First-principles data

Hf2Ni (space group C2/m)
functional: DFT-r2SCAN
ΔHf: -0.30 eV per atom

orthorhombic AgPd (space group Pmmn)
functional: DFT-r2SCAN
mean Bader charge on palladium atoms: -0.11 e
mean Bader charge on silver atoms: 0.11 e